Crystal, Symmetry, System, Functional, Conduction-band-edge exchange splitting ΔEex (G₀W₀/HSE06 + SOC) [eV], "Onset of unoccupied d states measured from EC (G0W0+SOC, HSE06 starting point) [eV]"
triclinic Li5Nb2O8, P1, start: HSE06, spin-polarised G₀W₀@HSE06 (with r2SCAN+U's spin-orbit coupling added), 3.66, 3.63